Simulation summary

rVV10 run on Nb2Re2S7Te (space group Pm) finished: unit cell volume (12 atoms) = 239.2 Å³
r²SCAN run on tetragonal Mn2Ir5SnB2 (manganese iridium tin boride) (space group P4/mbm, #127) finished: unit cell volume = 271.4 Å³, number of formula units Z = 2, volume per atom = 13.57 Å³